Computed values

[r²SCAN] lead zinc tungstate (Pb2ZnWO6) (Fm-3m): unit-cell volume = 511.2 Å³, number of atoms in the cell = 40
[r2SCAN+U] RuV2O5 (P1): unit-cell volume (Z = 2) = 166.6 Å³
[PBEsol] Mo3NbW (R3m): unit-cell volume (hexagonal axes, 15 atoms) = 236.5 Å³, volume per atom = 15.77 Å³
[SevenNet-l3i5 (machine-learned potential)] HfSi3S8 (C2/m): unit-cell volume = 459.2 Å³, number of formula units Z = 2
[PBE] GeSi3 (R3m): unit-cell volume (hexagonal axes) = 255.4 Å³, number of formula units Z = 3, volume per atom = 21.28 Å³
[r²SCAN] L12 TiCo3 (Pm-3m) (remark: doubtful): unit-cell volume = 46.18 Å³, number of atoms in the cell = 4
[PBEsol] RbCsS (P4/nmm): unit-cell volume (Z = 2) = 222.1 Å³
[HSE06] SnCs2Br2Cl2I2 (Fmmm): unit-cell volume (Z = 4) = 1445 Å³, volume per atom = 40.14 Å³